Simulation summary

Q: What does r2SCAN+rVV10 give for C₁₃H₁₄CoN₂O₈S₂ (#2)?
A: The site moments (Co) is 2.60 μB.

Task: estimate the r²SCAN result for YFe₄Sn₆ (#121).
Answer: site moments (Y) -0.06 μB and site moments (Fe) 2.54 μB

Task: estimate the r2SCAN+U result for Mg₃Ni₃MnO₈ (#166).
Answer: site moments (Ni) 1.70 μB and site moments (Mn) -2.66 μB

Q: What does r2SCAN+rVV10 give for CrTi₂Se₆ (#12)?
A: The site moments (Cr) is 2.69 μB and the site moments (Ti) is 0.06 μB.

Task: estimate the r²SCAN result for NiPt3 (C2/m).
Answer: site moments (Ni) 1.14 μB

Q: What does r2SCAN+rVV10 give for Rb2LiPuBr6 (P21/c)?
A: The site moments (Pu) is 4.79 μB.

Task: estimate the r²SCAN result for CrPaS₄ (#15).
Answer: site moments (Cr) 2.68 μB and site moments (Pa) 0.09 μB

Q: What does r²SCAN give for FeRh₉Zn₂ (#123)?
A: The site moments (Fe) is 3.36 μB.

Q: What does r2SCAN+rVV10 give for IrV5Te12 (Cm)?
A: The site moments (Ir) is -0.08 μB.

Q: What does r²SCAN give for MnPd7As2 (I4/mmm)?
A: The site moments (Mn) is 4.29 μB.

Q: What does r2SCAN+rVV10 give for YbCd(OH)₂Br₂ (#156)?
A: The site moments (Yb) is 0.17 μB.

Q: What does r2SCAN+rVV10 give for Cs₃PbU₃Se₈ (#166)?
A: The site moments (U) is 2.25 μB.

Q: What does r²SCAN give for diiron silicide (#63)?
A: The site moments (Si) is -0.11 μB.

Task: estimate the r2SCAN+rVV10 result for CsLiPuCl₅ (#15).
Answer: site moments (Pu) 4.71 μB

Q: What does r²SCAN give for K₄LiPu₃O₈ (#166)?
A: The site moments (Pu) is 3.87 μB.

Q: What does r²SCAN give for Mn₆CoNi (#123)?
A: The site moments (Co) is 1.21 μB and the site moments (Ni) is 0.23 μB.

Task: estimate the r²SCAN result for Sc₂Cr₃Si₄ (#14).
Answer: site moments (Sc) -0.19 μB

Task: estimate the r2SCAN+rVV10 result for Cs₂Li₂US₄ (#12).
Answer: site moments (U) 1.91 μB

Q: What does r²SCAN give for MnAg2Au6 (C2/m)?
A: The site moments (Mn) is 4.32 μB.

Q: What does r²SCAN give for EuMo6S8 (P-1)?
A: The site moments (Eu) is 6.64 μB.

Q: What does r2SCAN+rVV10 give for MnMo6Te6 (C2/m)?
A: The site moments (Mn) is 4.34 μB.

Task: estimate the r²SCAN result for Zr₂TiPdN (#123).
Answer: site moments (Zr) 0.04 μB and site moments (Ti) 0.37 μB

Q: What does r²SCAN give for YMn₄B (#191)?
A: The site moments (B) is -0.26 μB.

Task: estimate the r2SCAN+U result for quadruple perovskite LaCu₃Mn₄O₁₂.
Answer: site moments (Cu) -0.65 μB, site moments (Mn) 2.91 μB and site moments (O) -0.11 μB